| Crystal | Symmetry | System | Functional | Result |
|---|---|---|---|---|
| silver gold iodide (AgAuI2) | P3221 | - | r2SCAN+rVV10 | density 7.55 g/cm³; energy above competing phases 21 meV/atom; cohesive energy 2.61 eV/atom |
| lanthanum protactinium arsenide (LaPa3As4) | Pm-3m | - | r2SCAN | volume 25.2 Å³/atom |
| Ba2CeTiO6 | C2/m | - | HSE06 | theoretical least direct gap 4.07 eV |
| Ta2CoC MAX phase | - | - | r2SCAN | net magnetic moment 0.00 μB/atom |
| tungsten titanium carbide (WTiC2) | P-6m2 | - | SevenNet-0 (machine-learned potential) | volume 10.6 Å³/atom |
| lanthanum mercury germanide (La2HgGe2) | P4/mbm | - | r2SCAN | theoretical band gap 0.00 eV |
| titanium tantalum boride (TiTaB2) | P4/mmm | cell parameters taken from TiTaC2 | PBEsol | resistivity times mean free path, ρλ (mean over directions) 8.480 10⁻¹⁶ Ω m²; resistivity times mean free path, ρλ (in the basal plane) 8.580 10⁻¹⁶ Ω m²; resistivity times mean free path, ρλ (along c) 8.287 10⁻¹⁶ Ω m²; Poisson's ratio (Hill average) 0.281; longitudinal speed of sound in a polycrystal 7.496 km/s; transverse speed of sound in a polycrystal 4.140 km/s |
| lithium cobalt fluoride (Li3CoF5) | P-1 | - | r2SCAN+U | theoretical band gap 3.78 eV |
| yttrium niobium oxide (YNbO4) | P2/c | gap: HSE06, wavelength: 589, thickness: 500 | r2SCAN | theoretical Kane energy of the transition across the least direct gap 0.04 eV |
| titanium palladium platinum germanide (Ti3PdPt2Ge3) | P3m1 | - | HSE06 | theoretical band gap 1.40 eV |
| CsCl-type ZrRu | - | - | r2SCAN | density of states within about 0.2 eV of the Fermi level 0.267 states/eV per atom; mean Fermi velocity 7.244 10⁵ m/s |
| In3BSb4 | Pm | - | PET-OMat-S (machine-learned potential) | lowest optical phonon at the zone centre (negative if imaginary) 23.73 cm⁻¹ |